compound, symmetry, case, method, remark, result, measured
Ba₃Hf₂O₉V, "C2/m, #12", -, r2SCAN+U, -, "CV,m at 50 K 61 J/(mol K); CV,m at 100 K 152 J/(mol K); CV,m at 200 K 260 J/(mol K); CV,m at 298 K 309 J/(mol K); CV,m at 600 K 354 J/(mol K); CV,m at 1000 K 366 J/(mol K)", -
La2Ru2Si, C2/c, -, r2SCAN meta-GGA, -, energy above hull (E_hull) 82 meV per atom; cohesive energy (E_coh) 5.56 eV/atom; total DOS at the Fermi energy 0.60 per eV per atom; γ_bare 7.10 mJ/(mol K²); density 7.81 g/cm^3, -
Ca₂Ga₆In, "P-3m1, #164", -, r2SCAN meta-GGA, -, energy above hull (E_hull) 67 meV per atom; cohesive energy (E_coh) 3.01 eV/atom; total DOS at the Fermi energy 0.33 per eV per atom; γ_bare 7.02 mJ/(mol K²); density 5.47 g/cm^3, -
Rb2Sc2InTe6, C2/m, -, r2SCAN+rVV10, -, energy above hull (E_hull) 103 meV per atom; cohesive energy (E_coh) 3.62 eV/atom; total DOS at the Fermi energy 0.40 per eV per atom; γ_bare 10.2 mJ/(mol K²); density 4.78 g/cm^3; energy of formation including the spin-orbit interaction -1.094 eV/atom, -
HfNb₆Se₁₆Ti₂W, "P-6m2, #187", "double counting: fixed, bands: pbesol, kelvin: 600", PBEsol+DMFT at 600 K with a fixed double counting, -, "spectral weight on magnetic ions normalised to the total at the poorer edge of the DMFT energy gap, assigned 0 if there is no gap or a broad band sets it 0.00 %; electronic heat capacity coefficient by DMFT 39 mJ/(mol K²)", -
HfS₅SeTi₂, "P3m1, #156", -, PBEsol+DMFT, -, γel 1.062 mJ/(mol K²), -
spinel tricobalt tetroxide (Co3O4), -, -, r2SCAN+U, -, vibrational entropy at 50 K 2.8 J/(mol K); vibrational entropy at 100 K 14.7 J/(mol K); vibrational entropy at 200 K 53.9 J/(mol K); vibrational entropy at 298 K 94.5 J/(mol K); vibrational entropy at 600 K 193.2 J/(mol K); vibrational entropy at 1000 K 277.2 J/(mol K), "standard entropy = 114.29 J/(mol K) (298.15 K, includes assumed magnetic entropy below 54 K, low-temperature calorimetry)"
amorphous Al₇₅W₂₅, -, -, r2SCAN meta-GGA, a learned potential made the glass; some cells are partly ordered, D(EF) 0.34 per eV per atom; bare electronic specific heat coefficient 0.96 ×10⁻⁴ k_B/K per atom, -